{"compound": "Tl₃OAt", "space_group": "No. 194", "method": "DFT-PBEsol", "unit cell volume [Å³]": 285.4, "number of formula units Z": 2}